Calculated properties

Zr2SiC [P6_3/mmc]; DFT-PBEsol; unit cell volume (8 atoms): 126.3 Å³
Li2PbTe3 [Imm2]; PET-OMat-S (machine-learned potential); conventional cell volume: 411.5 Å³; number of formula units Z: 2
Pd2Pt2Cd8Mg3Zn [Fmm2]; PET-OMAD-S (machine-learned potential); cell volume V: 1120 Å³; number of formula units Z: 4; volume per atom: 17.49 Å³
KPtGe [Pnma]; DFT-r2SCAN; unit cell volume (Z = 4): 253.2 Å³
NaTaO3 [R3c]; DFT (LDA); volume of the unit cell (hexagonal axes): 346.5 Å³; number of formula units Z: 6; volume per atom: 11.55 Å³
TiNbCrN3 [Imm2]; DFT-PBE; unit cell volume (Z = 2): 117.4 Å³
FePd (iron palladium) [Pmma]; DFT-r2SCAN; cell volume V: 55.16 Å³; number of atoms in the cell: 4
Y2SnSe [R-3m]; DFT-r2SCAN; conventional cell volume (hexagonal axes, Z = 3): 328.3 Å³
Ba4Zr3TiO12 [P4/mmm]; DFT-r2SCAN; volume of the conventional unit cell: 287.4 Å³; number of formula units Z: 1
BaCaZr2O6 [Imm2]; PET-OMat-S+D3(BJ) (machine-learned potential); cell volume V: 280.3 Å³; number of formula units Z: 2; volume per atom: 14.01 Å³
LiInBr4 [I-4]; r²SCAN+rVV10; unit cell volume (Z = 2): 373.8 Å³
Rh (rhodium); BLYP; unit cell volume: 59.47 Å³; number of atoms in the cell: 4; volume per atom: 14.87 Å³